* MoIr in Pnma: TPSS (remark: doubtful: it includes the strain energy of another functional's geometry) energy relative to the Pmma structure 37.43 meV/atom